YInMo3O8 (space group R-3m) / r2SCAN+rVV10 / volume of the unit cell (hexagonal axes, Z = 6) 1055 Å³
CdBa5O6 (space group Pmmm) / SevenNet-l3i5 (machine-learned potential) / volume of the unit cell (12 atoms) 247.4 Å³
Ti4CsAsO2Te2 (space group P4/mmm) / r²SCAN / volume of the unit cell (Z = 1) 208.1 Å³
InNi2Ti2 (space group P4_2/mnm) / GGA-PBE / volume of the unit cell (Z = 4) 300.0 Å³
C12H13ClO4 (space group P-1) / r2SCAN+rVV10 / volume of the unit cell (60 atoms) 564.0 Å³ / volume per atom 9.400 Å³
Sr2GeO4 (space group P2_1/c) / HSE06 / volume of the unit cell (Z = 4) 420.4 Å³
CuRu2OI6 (space group P2/m) / r2SCAN+rVV10 / volume of the unit cell 1172 Å³ / number of formula units Z 4 / volume per atom 29.30 Å³
ZrW2O8 (space group P-3m1) / PET-OMat-S+D3(BJ) (machine-learned potential) / volume of the unit cell (Z = 1) 189.1 Å³
HfSiC2 (space group P-4m2) / LDA / volume of the unit cell (4 atoms) 50.78 Å³
MoN (space group P63/mmc) / r²SCAN / volume of the unit cell 79.90 Å³ / number of formula units Z 4
ordered MoS0.5Se0.75Te0.75 (space group Pm) / PBE+D3(BJ) / volume of the unit cell 250.8 Å³ / number of atoms in the cell 12
ordered Ga0.5Al0.5As0.25Sb0.75 (space group R3m) / MS-B86bl / volume of the unit cell (hexagonal axes, 24 atoms) 675.3 Å³
TaTlF6 (space group R-3m) / LDA / volume of the unit cell (hexagonal axes) 357.0 Å³ / number of formula units Z 3
Mn2SbO6 (space group P4_2/mnm) / PBE+U / volume of the unit cell 197.3 Å³ / number of formula units Z 2
SnAlAu5 (space group C2/c) / r²SCAN / volume of the unit cell 550.5 Å³ / number of atoms in the cell 28
Ru4C (space group Cmmm) / r²SCAN / volume of the unit cell 121.8 Å³ / number of atoms in the cell 10
Nb4ZrC2N3 (space group R-3m) / GGA-PBE / volume of the unit cell (hexagonal axes) 339.1 Å³ / number of formula units Z 3
Ga6AuCa (space group P4/mmm) / r²SCAN / volume of the unit cell (Z = 1) 156.1 Å³
CrYBr (space group P-3m1) / r2SCAN+rVV10 / volume of the unit cell (6 atoms) 157.3 Å³ / volume per atom 26.21 Å³
IrPt3Si4 (space group Cm) / GGA-PBEsol / volume of the unit cell 468.7 Å³ / number of formula units Z 4
Sn2GeSi (space group Pmm2) / LDA / volume of the unit cell 107.6 Å³ / number of formula units Z 1
TcSb (space group Pnma) / r2SCAN+rVV10 / volume of the unit cell (Z = 4) 145.7 Å³
In10GaSn (space group C2) / AM05 / volume of the unit cell (Z = 2) 615.6 Å³ / volume per atom 25.65 Å³
Fe5Co3Ni6 (space group Cm) / PET-OMat-S (machine-learned potential) / volume of the unit cell 311.3 Å³ / number of formula units Z 2